Ag4HClBr2 in P2/m by SOGGA => unit cell volume (8 atoms) 148.3 Å³
Mn3Fe9O16 in P2 by hybrid DFT (HSE06) => cell volume V (28 atoms) 302.7 Å³
Ti6V6Cr2Cu in Fmmm by DFT (r2SCAN) (remark: doubtful) => unit cell volume 880.1 Å³, number of atoms in the cell 60, volume per atom 14.67 Å³
B2Al2N3As in Cmm2 by HISS => volume of the conventional unit cell (16 atoms) 161.4 Å³, volume per atom 10.08 Å³
Sr2PdO3 in Immm by WC => volume of the conventional unit cell 178.5 Å³, number of formula units Z 2
KLaTi2O6 in P4/mmm by DFT (PBE) => unit cell volume 121.7 Å³, number of atoms in the cell 10, volume per atom 12.17 Å³
La6Nd4Ir23 in R-3m by DFT (r2SCAN) => cell volume V (hexagonal axes) 3711 Å³, number of atoms in the cell 198, volume per atom 18.74 Å³
Ti5In2Sb in I4/mcm by DFT (r2SCAN) => unit cell volume (32 atoms) 614.4 Å³
La5Th3Ge6 in R3 by DFT (r2SCAN) => cell volume V (hexagonal axes) 1190 Å³, number of atoms in the cell 42
Ba2ZrSnO6 in P4/mmm by SevenNet-0 (machine-learned potential) => unit cell volume (Z = 1) 150.5 Å³, volume per atom 15.05 Å³
La4CoCu3 in P4/mmm by DFT (r2SCAN) => conventional cell volume 191.2 Å³, number of atoms in the cell 8, volume per atom 23.90 Å³
TiWAl6 in P4/mmm by DFT (r2SCAN) => unit cell volume (8 atoms) 121.0 Å³
TlBrO4 in Pnma by DFT (r2SCAN) => cell volume (Z = 4) 427.2 Å³, volume per atom 17.80 Å³
Si2CO6 in C2 by DFT (PBEsol) => cell volume V (18 atoms) 186.6 Å³
RuPSe in P21/c by DFT (PBEsol) => volume of the conventional unit cell (Z = 4) 192.5 Å³, volume per atom 16.05 Å³
K2In2PbSn in P4mm by MS-PBEl => unit cell volume (6 atoms) 212.7 Å³